EAM (force field) run on cubic Cu3Mg (Pm-3m) finished: unit cell volume (4 atoms) = 59.23 Å³
DFT-r2SCAN run on orthorhombic Ba2Mg5In3 (Ibam) finished: unit cell volume = 1210 Å³, number of atoms in the cell = 40
r2SCAN0 run on hexagonal FeGe finished: unit cell volume = 94.08 Å³, number of formula units Z = 3
DFT-PBEsol run on Ca5Te3SSe (Cm) finished: unit cell volume = 561.9 Å³, number of atoms in the cell = 20, volume per atom = 28.10 Å³